| formula | symmetry | method | fraction of daylight transmitted by a 10-nm-thick film [%] | width of the hyperbolic frequency range [eV] | average interband dielectric loss factor ε″ over the 800–2500 nm band |
|---|---|---|---|---|---|
| yttrium sulfide (Y₅S₆) | C2/m | r2SCAN | 89 | 0.00 | 7.4 |